Calculated properties

NiAl3Si2O10 (Pnn2) by r2SCAN -> net magnetic moment per f.u. 1.00 Bohr magnetons
RbAg(CN)3 (C222) by r2SCAN -> net magnetic moment per f.u. 0.00 Bohr magnetons
monoclinic H4NiO2Br2 (C2/m, No. 12) by r2SCAN (remark: another spin order may be lower) -> net magnetic moment per f.u. 2.00 Bohr magnetons
monoclinic Mn2LiKSi4O12 (C2/m, No. 12) by r2SCAN+U -> net magnetic moment per f.u. 0.00 Bohr magnetons
rhombohedral FeNi12O13 (R-3, No. 148) by r2SCAN+U -> net magnetic moment per f.u. 0.00 Bohr magnetons
LaTiGe (I4/mmm) by PBE -> net magnetic moment per f.u. 1.6 Bohr magnetons
L12 Pd3V by AM05 (remark: not the ground state) -> net magnetic moment per f.u. 1.27 Bohr magnetons
Ba2CuAuO4 (P4/mmm) by HISS -> net magnetic moment per f.u. 0.00 Bohr magnetons
orthorhombic Ni2PdPt2Fe3 (Pmmm, No. 47) by r2SCAN-L (remark: another spin order may be lower) -> net magnetic moment per f.u. 11.33 Bohr magnetons
h-holmium manganite by revPBE (remark: 4f moments left out) -> net magnetic moment per f.u. 1.33 Bohr magnetons
monoclinic Ga2Cu2Te3S (C2, No. 5) by r2SCAN+rVV10 -> net magnetic moment per f.u. 0.00 Bohr magnetons
K3FeCo2F9 (P63/mmc) by r2SCAN (remark: another spin order may be lower) -> net magnetic moment per f.u. 10.01 Bohr magnetons
cubic SrK3 (Pm-3m, No. 221) by r2SCAN -> net magnetic moment per f.u. 0.00 Bohr magnetons
tetragonal Au2BaRa2 (P4/mbm, No. 127) by r2SCAN -> net magnetic moment per f.u. 0.00 Bohr magnetons
tetragonal Ta3S2 (I4/mmm, No. 139) by r2SCAN+D4 -> net magnetic moment per f.u. 0.00 Bohr magnetons
SbPO4 (P21/m) by r2SCAN+rVV10 -> net magnetic moment per f.u. 0.00 Bohr magnetons